{"compound": "Y3ScO6", "space_group": "#206", "method": "r2SCAN", "volume of the unit cell (Z = 8) [Å³]": 1132}
{"compound": "Nb2CAl MAX phase", "method": "PBEsol", "volume of the unit cell [Å³]": 114.5, "number of atoms in the cell": 8}
{"compound": "AsVSe4", "space_group": "P-6m2", "method": "PBE+D3(BJ)", "volume of the unit cell (Z = 1) [Å³]": 125.2, "volume per atom [Å³]": 20.86}
{"compound": "ordered In0.25Al0.75As", "space_group": "#156", "method": "PET-OMAD-S (machine-learned potential)", "volume of the unit cell [Å³]": 193.2, "number of atoms in the cell": 8}
{"compound": "VCr2Ga", "space_group": "#40", "method": "r2SCAN", "volume of the unit cell (Z = 4) [Å³]": 224.8, "volume per atom [Å³]": 14.05}
{"compound": "Bi2Sb2SiO8", "space_group": "#54", "method": "r2SCAN", "volume of the unit cell [Å³]": 800.3, "number of atoms in the cell": 52}
{"compound": "LiMgSc8Au2Zn4", "space_group": "#10", "method": "PET-OMat-S (machine-learned potential)", "volume of the unit cell (16 atoms) [Å³]": 316.5}
{"compound": "HfMn5O6", "space_group": "P-6", "method": "PBEsol", "remark": "not the ground state", "volume of the unit cell (Z = 1) [Å³]": 130.3, "volume per atom [Å³]": 10.86}
{"compound": "Hf4InB2P", "space_group": "P-6m2", "method": "PBEsol", "volume of the unit cell (8 atoms) [Å³]": 136.8, "volume per atom [Å³]": 17.10}
{"compound": "CaPb2O5", "space_group": "#15", "method": "r2SCAN+rVV10", "volume of the unit cell [Å³]": 483.8, "number of formula units Z": 4}
{"compound": "Cs2PoI6", "space_group": "#87", "method": "optB88-vdW", "volume of the unit cell (18 atoms) [Å³]": 827.9}
{"compound": "V2Ru5GaB2", "space_group": "P4/mbm", "method": "r2SCAN", "volume of the unit cell [Å³]": 242.0, "number of formula units Z": 2}